First-principles data

When the Mg-Ge pair (MgSi–GeSi) in beta-Si<sub>3</sub>N<sub>4</sub> is calculated with HSE06 hybrid DFT (remark: Ge_Si–Mg_Si(-4) has rearranged away from the named sites; some electrons of Ge_Si–Mg_Si(-4) may be the host's own; Ge_Si–Mg_Si(-4) may not be converged), the net spin moment (charge -4) is 0 μB.